Compound & Case & Functional & Remark & ΔE for impurity transfer (bulk Si → bulk TiSi) [eV] & Change in n-type Schottky barrier height (doped − undoped) [eV] \\
\hline
interstitial Cl at the TiSi(111)/Si(001) interface & 1.12×10¹⁴/cm² & r²SCAN & another sort of site lies lower; a lone dopant may differ; an idealized interface; this method failed its lab check & 1.72 & -0.01 \\